DFT results

When Ti0.74Ba0.26O1.74 glass is calculated with r2SCAN+rVV10 (remark: a learned potential made the glass; this method failed its lab check; its conductivities tend to be low), the diffuson thermal conductivity (Allen-Feldman) at room temperature is 0.803 W/(m·K) and the heat diffusivity at room temperature is 0.350 mm²/s.
We ran r2SCAN+rVV10 on Hf0.47Ti0.29Lu0.24O1.88 glass (remark: a learned potential made the glass; this method failed its lab check; its conductivities tend to be low) and found that its diffuson thermal conductivity (Allen-Feldman) at room temperature is 0.832 W/(m·K) and its heat diffusivity at room temperature is 0.324 mm²/s.
When amorphous Si57Ca24Ba19 oxide is calculated with r2SCAN+rVV10 (remark: a learned potential made the glass; this method failed its lab check; its conductivities tend to be low), the diffuson thermal conductivity (Allen-Feldman) at room temperature is 0.634 W/(m·K) and the heat diffusivity at room temperature is 0.335 mm²/s.
When Ge0.46As0.17Te0.24Se0.13 glass is calculated with r2SCAN+rVV10 (remark: a learned potential made the glass; this method failed its lab check; its conductivities tend to be low), the diffuson thermal conductivity (Allen-Feldman) at room temperature is 0.180 W/(m·K) and the heat diffusivity at room temperature is 0.126 mm²/s.
When silicon-nitrogen-hydrogen glass (77 at.% Si, 11 at.% N and 12 at.% H, density 2.346 g/cm³) is calculated with r2SCAN+rVV10 (remark: a learned potential made the glass; this method failed its lab check; its conductivities tend to be low), the diffuson thermal conductivity (Allen-Feldman) at room temperature is 0.695 W/(m·K) and the heat diffusivity at room temperature is 0.391 mm²/s.
We ran r2SCAN+rVV10 on Ge0.15Te0.35Se0.5 glass (remark: a learned potential made the glass; this method failed its lab check; its conductivities tend to be low) and found that its diffuson thermal conductivity (Allen-Feldman) at room temperature is 0.125 W/(m·K) and its heat diffusivity at room temperature is 0.103 mm²/s.
We ran r2SCAN+rVV10 on Ta0.61Zr0.39O2.3 glass (remark: a learned potential made the glass; this method failed its lab check; its conductivities tend to be low) and found that its diffuson thermal conductivity (Allen-Feldman) at room temperature is 0.771 W/(m·K) and its heat diffusivity at room temperature is 0.337 mm²/s.
When Sn0.54Zn0.31Zr0.08In0.07O1.66 glass is calculated with r2SCAN+rVV10 (remark: a learned potential made the glass; this method failed its lab check; its conductivities tend to be low), the diffuson thermal conductivity (Allen-Feldman) at room temperature is 0.827 W/(m·K) and the heat diffusivity at room temperature is 0.326 mm²/s.